DFT-r2SCAN run on RuIr₃O₈ [Immm], V_O (q = 0) center, Wyckoff position 4j (0.5, 0, 0.31), O-rich limit finished: unrelaxed formation energy E_f = 4.09 eV, variation of the total magnetic moment = -0.7 Bohr magnetons